First-principles data

- Li$_{3}$ErY$_{2}$Te$_{6}$ (space group C2/m, #12): r2SCAN+rVV10 mean electron effective mass 0.41 m_e
- Ba$_{3}$PbO$_{4}$ (space group Amm2, #38): vdW-DF-C09 mean electron effective mass 0.83 m_e
- C17H12ClNO5 (space group P-1): r2SCAN+rVV10 mean electron effective mass 17.00 m_e
- Rb$_{2}$CuAuBr$_{6}$ (space group I4/mmm, #139): r2SCAN+rVV10 mean electron effective mass 0.28 m_e